DFT (PBEsol) predicts that Hf3ScTi4P4 (I4mm) (remark: without LO-TO splitting) has a highest-frequency Γ mode without LO–TO splitting of 397 cm^-1.
r2SCAN meta-GGA predicts that Pb$_2$Sr$_3$Ba (Pmc2$_1$, No. 26) has an effective mass of electrons of 0.17 m_e.
r²SCAN+rVV10 with HSE06 band edges gives a F dopant on an O site in SnTiO$_3$ (P2$_1$/m, No. 11) (site 2e at 0.81 0.25 0.33) a zero-phonon line energy E$_{ZPL}$ for capture of a hole by the defect with charge 0 of 2.18 eV, a Franck–Condon relaxation energy on hole trapping by the 0 charge state of 0.59 eV, a mean phonon energy of the q → q + 1 hole-capture transition with q = 0 of 75 meV, a lower limit on the Huang–Rhys factor for hole capture by a center of charge 0 of 7.8, a classical barrier for nonradiative hole capture in charge state 0 of 1.07 eV and an emission maximum assuming radiative hole capture by a center of charge 0 of 1.59 eV.
r²SCAN with spin–orbit coupling predicts that Ga$_2$Co$_3$Zr (P-3m1, No. 164) has a MAE per unit volume of 0.084 MJ/m³ and a magnetic anisotropy ΔE of 0.014 meV per magnetic atom.